Computed values

Cu2GeSeTe2 (100) surface [Imm2], 6.4 Å thick film / DFT (PBEsol) (remark: doubtful) / density of states within about 0.2 eV of the Fermi level 0.214 states/eV per atom
Sc2Ni2Sn [Cmmm] / r2SCAN meta-GGA / density of states within about 0.2 eV of the Fermi level 0.610 states/eV per atom
AuGeSb [F-43m], uniaxial [110] strain of +2% / WC / density of states within about 0.2 eV of the Fermi level 0.284 states/eV per atom / mean Fermi velocity 7.921 10⁵ m/s
Fe5Al [C2/m], spin-paired calculation / r2SCAN meta-GGA / density of states within about 0.2 eV of the Fermi level 1.523 states/eV per atom / energy relative to the ferromagnetic start 784.0 meV per Fe atom